CH<sub>3</sub>O<sub>3</sub>PSn (space group P2<sub>1</sub>/c) | r2SCAN+rVV10 | cell volume V: 442.4 Å³ | number of formula units Z: 4
NiAsO<sub>3</sub> (space group P1) | r2SCAN+U | cell volume V (Z = 2): 104.7 Å³
Cu<sub>3</sub>In<sub>2</sub>GaO<sub>6</sub> (space group P6<sub>3</sub>/mcm) | r2SCAN+U | cell volume V: 305.5 Å³ | number of atoms in the cell: 24 | volume per atom: 12.73 Å³
K<sub>3</sub>CeSb<sub>2</sub>Te<sub>6</sub> (space group C2/m) | r2SCAN+rVV10 | cell volume V: 865.4 Å³ | number of formula units Z: 2
Cs4BiSbO5 (space group Cm) | r²SCAN | cell volume V: 612.8 Å³ | number of formula units Z: 2
In<sub>3</sub>As<sub>2</sub>P (space group I-4m2) | LDA | cell volume V (Z = 2): 317.1 Å³
Na<sub>3</sub>TeO<sub>4</sub>Cl (space group P-43m) | PBEsol | cell volume V (Z = 1): 159.2 Å³ | volume per atom: 17.69 Å³
ordered InGaSe<sub>2.5</sub>Te<sub>0.5</sub> (space group Cm) | r2SCAN+D3(BJ) | cell volume V (20 atoms): 536.6 Å³
ordered Al<sub>0.5</sub>Ga<sub>0.5</sub>As (space group Pmc2<sub>1</sub>) | SevenNet-l3i5 (machine-learned potential) | cell volume V (8 atoms): 190.0 Å³ | volume per atom: 23.75 Å³
CrSi<sub>8</sub>As<sub>7</sub>S<sub>8</sub> (space group P1) | r2SCAN+rVV10 | cell volume V (24 atoms): 528.0 Å³
ScTa<sub>2</sub>B<sub>4</sub>C (space group R-3m) | PBEsol | cell volume V (hexagonal axes, 24 atoms): 233.3 Å³
Fe<sub>3</sub>AuAlB<sub>7</sub> (space group Pm) | PET-OMat-S (machine-learned potential) | cell volume V: 112.4 Å³ | number of atoms in the cell: 12